Formula, Space group, System, Method, Result
BaZnSb2 (barium zinc antimonide), P4/nmm, +0.8% biaxial strain in the (001) plane, HSE12s, density of states within about 0.2 eV of the Fermi energy 0.104 states/eV per atom; E(ε) − E(0) 1.185 meV per atom; mean biaxial stress (tension positive) 0.755 GPa
olivine CoPO4, -, -, r2SCAN+U and HSE06, highest polar longitudinal optical phonon frequency 1225 cm-1
intermetallic HfNbZn, Amm2, -, DFT (r2SCAN), average imaginary part of the interband relative permittivity (800–2500 nm) 47
intermetallic BaCa14Mg, Amm2, -, DFT (r2SCAN), shortest Ca–Mg bond length 3.82 Å; Ca–Ca nearest-neighbor distance 3.84 Å; shortest Ba–Ca bond length 3.90 Å